Simulation summary

crystal, space group, method, result
monoclinic Ga3 Hf3 Zn1, C2/m, r²SCAN, electric field gradient (EFG) V_zz at zinc nuclei 3.03 ×10²¹ V/m²; asymmetry parameter η of the Zn EFG tensor 0.48; abs(C_Q) for Zn 8.95 MHz; highest pure quadrupole resonance frequency of zinc 2.58 MHz
orthorhombic LuTe3 (lutetium tritelluride), Cmcm, HSE06, theoretical band gap 0.00 eV